First-principles data

r2SCAN run on Gd15AcBi16O48 [R3] (remark: the magnetic order is undecided) finished: net magnetic moment = 7.00 μB/formula unit
r2SCAN run on calcium thorium phosphate [Pnma, orthorhombic] finished: net magnetic moment = 0.00 μB/formula unit
r2SCAN run on Cr2ReO6 [P42/mnm, tetragonal] finished: net magnetic moment = 7.00 μB/formula unit
HSEsol run on Cu8Be15Ga8AlTe32 [P-4, tetragonal] finished: net magnetic moment = 0.00 μB/formula unit
r2SCAN run on niobium monoboride [Pnma, orthorhombic] finished: net magnetic moment = 0.00 μB/formula unit
r2SCAN run on Cs2(BF4)Cl [I4/mcm, tetragonal] finished: net magnetic moment = 0.00 μB/formula unit
r2SCAN run on Cr3Os2Ag2 [I4/mmm, tetragonal] finished: net magnetic moment = 7.61 μB/formula unit
r²SCAN+rVV10 run on PtAu2ZrO5 [Pmn21] finished: net magnetic moment = 0.10 μB/formula unit
r2SCAN run on scandium monoxide [Fm-3m, cubic] finished: net magnetic moment = 0.00 μB/formula unit
PBEsol+SOC run on Pt8Ni [I4/mmm, tetragonal] finished: net magnetic moment = 1.52 μB/formula unit
HSE06 run on Li5Mn6O12 [P1, triclinic] finished: net magnetic moment = 0.00 μB/formula unit
r2SCAN run on CaAgSF [Pccm, orthorhombic] finished: net magnetic moment = 0.00 μB/formula unit
r²SCANh run on LiNbO2F2 [P21] finished: net magnetic moment = 0.00 μB/formula unit
r2SCAN run on Fe2PdAg [P4/mmm] (remark: the magnetic order is undecided) finished: net magnetic moment = 1.34 μB/formula unit
r²SCAN+rVV10 run on NaGa2Sn2 [I4/mmm, tetragonal] finished: net magnetic moment = 0.00 μB/formula unit
MGGAC run on Ba2SrMnReO8 [R3m, rhombohedral] (remark: another spin order may be lower) finished: net magnetic moment = 4.00 μB/formula unit